Simulation summary

Calculations on Be_B in CsTaB2O6 (Pmn21, #31) (in the growth that favours it most) with r2SCAN with HSE06 band edges (remark: further charges may be stable) yield a defect formation energy at the valence band maximum (q = 0) of 1.87 eV and a defect formation energy at the valence band maximum (q = -1) of 3.29 eV.
With r2SCAN with HSE06 band edges, we obtain for C_O in In6WO12 (R-3, #148) (site 18f at 0.02 0.18 0.88, in the growth that favours it most) (remark: further charges may be stable) a defect formation energy at the valence band maximum (q = +4) of -7.44 eV.
Calculations on Ga vacancy in GaGeTe (R-3m) (in the growth that favours it most) with r2SCAN+rVV10 with HSE06 band edges (remark: further charges may be stable) yield a defect formation energy at the valence band maximum (q = 0) of 1.42 eV, a defect formation energy at the valence band maximum (q = -1) of 1.44 eV, a defect formation energy at the valence band maximum (q = -2) of 2.08 eV and a defect formation energy at the valence band maximum (q = -3) of 2.75 eV.
Calculations on interstitial O in Bi2Ti4O11 (C2/c) (in the growth that favours it most) with r2SCAN with HSE06 band edges yield a defect formation energy at the valence band maximum (q = +4) of -0.38 eV, a defect formation energy at the valence band maximum (q = +3) of -0.10 eV, a defect formation energy at the valence band maximum (q = +1) of 1.74 eV and a defect formation energy at the valence band maximum (q = 0) of 1.78 eV.
With r2SCAN+rVV10 with HSE06 band edges, we obtain for Zn on Te's site in Zn3BeTe4 (I-42m) (in the growth that favours it most) a defect formation energy at the valence band maximum (q = +2) of 1.53 eV, a defect formation energy at the valence band maximum (q = +1) of 2.14 eV, a defect formation energy at the valence band maximum (q = 0) of 3.03 eV, a defect formation energy at the valence band maximum (q = -1) of 4.49 eV, a defect formation energy at the valence band maximum (q = -2) of 6.26 eV and a defect formation energy at the valence band maximum (q = -3) of 9.27 eV.
With r2SCAN+rVV10 with HSE06 band edges, we obtain for Hf_Dy in Na3DyCl6 (P21/c, #14) (in the growth that favours it most) (remark: further charges may be stable) a defect formation energy at the valence band maximum (q = +1) of -4.00 eV, a defect formation energy at the valence band maximum (q = 0) of 0.89 eV, a defect formation energy at the valence band maximum (q = -1) of 6.95 eV and a defect formation energy at the valence band maximum (q = -2) of 14.21 eV.
Calculations on N on O's site in delafossite AgInO2 (R-3m) (in equilibrium with the phases into which the crystal would decompose) with r2SCAN with HSE06 band edges (remark: further charges may be stable) yield a defect formation energy at the valence band maximum (q = 0) of 5.14 eV and a defect formation energy at the valence band maximum (q = -1) of 5.88 eV.
With r2SCAN with HSE06 band edges, we obtain for N_S in Sr3B2S6 (C2/c, #15) (site 8f at 0.07 0.2 0.93, in the growth that favours it most) a defect formation energy at the valence band maximum (q = +1) of 2.73 eV, a defect formation energy at the valence band maximum (q = 0) of 3.62 eV and a defect formation energy at the valence band maximum (q = -1) of 4.92 eV.
Calculations on Ta on Hf's site in HfS2 (P63/mmc) (in the growth that favours it most) with r2SCAN+rVV10 with HSE06 band edges (remark: further charges may be stable) yield a defect formation energy at the valence band maximum (q = +1) of -0.64 eV, a defect formation energy at the valence band maximum (q = 0) of 0.57 eV and a defect formation energy at the valence band maximum (q = -1) of 2.46 eV.
With r2SCAN with HSE06 band edges, we obtain for Ag on In's site in AgInS2 (R-3m) (in the growth that favours it most) (remark: further charges may be stable) a defect formation energy at the valence band maximum (q = 0) of 1.47 eV, a defect formation energy at the valence band maximum (q = -1) of 1.72 eV and a defect formation energy at the valence band maximum (q = -2) of 2.09 eV.
Calculations on V on Mo's site in Mo2Se3S (P3m1) (site 1a at 0 0 0, in the growth that favours it most) with r2SCAN+rVV10 with HSE06 band edges yield a defect formation energy at the valence band maximum (q = 0) of 0.44 eV and a defect formation energy at the valence band maximum (q = -1) of 0.52 eV.
With r2SCAN with HSE06 band edges, we obtain for Va_V in scheelite-type yttrium orthovanadate (in the growth that favours it most) a defect formation energy at the valence band maximum (q = +2) of 2.19 eV, a defect formation energy at the valence band maximum (q = +1) of 3.81 eV, a defect formation energy at the valence band maximum (q = 0) of 5.99 eV, a defect formation energy at the valence band maximum (q = -1) of 8.48 eV and a defect formation energy at the valence band maximum (q = -2) of 10.97 eV.
With r2SCAN with HSE06 band edges, we obtain for Mg_Zn in zinc oxysulfate (P21/m, #11) (site 2e at 0.17 0.25 0.78, in the growth that favours it most) a defect formation energy at the valence band maximum (q = 0) of 0.08 eV.
Calculations on Ga_Ge in celsian-type BaAl2Ge2O8 (site 8f at 0.14 0.07 0.89, in the growth that favours it most) with r2SCAN with HSE06 band edges yield a defect formation energy at the valence band maximum (q = +1) of 1.42 eV and a defect formation energy at the valence band maximum (q = -1) of 3.97 eV.
Calculations on S_i in antimony(III) sulfide (C2/m, #12) (in the growth that favours it most) with r2SCAN+rVV10 with HSE06 band edges (remark: further charges may be stable) yield a defect formation energy at the valence band maximum (q = +2) of 0.31 eV, a defect formation energy at the valence band maximum (q = 0) of 1.47 eV and a defect formation energy at the valence band maximum (q = -2) of 2.92 eV.
Calculations on O on F's site in BaAg2PdF6 (C2/m) (site 8j at 0.08 0.26 0.37, in the growth that favours it most) with r2SCAN with HSE06 band edges yield a defect formation energy at the valence band maximum (q = +1) of 0.32 eV, a defect formation energy at the valence band maximum (q = 0) of 1.19 eV and a defect formation energy at the valence band maximum (q = -1) of 2.97 eV.
Calculations on Mg_Y in CaFe2O4-type strontium yttrium oxide (site 4c at 0.08 0.25 0.39, in the growth that favours it most) with r2SCAN with HSE06 band edges yield a defect formation energy at the valence band maximum (q = +1) of 1.22 eV, a defect formation energy at the valence band maximum (q = 0) of 1.89 eV and a defect formation energy at the valence band maximum (q = -1) of 2.98 eV.
Calculations on Mg_Y in Y(CN2)F (P21/m, #11) (in equilibrium with the phases into which the crystal would decompose) with r2SCAN with HSE06 band edges (remark: further charges may be stable) yield a defect formation energy at the valence band maximum (q = 0) of 3.43 eV and a defect formation energy at the valence band maximum (q = -1) of 4.30 eV.
Calculations on S_O in calcium oxalate (Pmna, #53) (site 4h at 0 0.47 0.18, in the growth that favours it most) with r2SCAN with HSE06 band edges yield a defect formation energy at the valence band maximum (q = 0) of 0.82 eV and a defect formation energy at the valence band maximum (q = -1) of 5.88 eV.
Calculations on H_i in Ba2ZrTiO6 (Fm-3m, #225) (in the growth that favours it most) with r2SCAN with HSE06 band edges (remark: further charges may be stable) yield a defect formation energy at the valence band maximum (q = +1) of -1.37 eV, a defect formation energy at the valence band maximum (q = 0) of 2.34 eV and a defect formation energy at the valence band maximum (q = -1) of 6.69 eV.
Calculations on Ni_Ge in α-germanium monosulfide (in the growth that favours it most) with r2SCAN+rVV10 with HSE06 band edges (remark: further charges may be stable) yield a defect formation energy at the valence band maximum (q = +2) of 1.94 eV, a defect formation energy at the valence band maximum (q = 0) of 1.16 eV, a defect formation energy at the valence band maximum (q = -1) of 2.11 eV, a defect formation energy at the valence band maximum (q = -2) of 3.37 eV, a defect formation energy at the valence band maximum (q = -3) of 4.61 eV and a defect formation energy at the valence band maximum (q = -4) of 6.31 eV.
Calculations on Si_Al in Zn3GaAlSe6 (R3, #146) (in the growth that favours it most) with r2SCAN with HSE06 band edges yield a defect formation energy at the valence band maximum (q = +1) of -0.63 eV and a defect formation energy at the valence band maximum (q = -1) of 3.77 eV.
Calculations on Mn on Ti's site in La2TiO5 (Pnma) (in the growth that favours it most) with r2SCAN with HSE06 band edges (remark: further charges may be stable) yield a defect formation energy at the valence band maximum (q = +2) of -1.93 eV, a defect formation energy at the valence band maximum (q = -1) of 2.99 eV and a defect formation energy at the valence band maximum (q = -2) of 6.25 eV.
Calculations on interstitial Li in Li8N2Se (I41md) (in the growth that favours it most) with r2SCAN with HSE06 band edges yield a defect formation energy at the valence band maximum (q = +1) of -0.98 eV and a defect formation energy at the valence band maximum (q = 0) of 2.00 eV.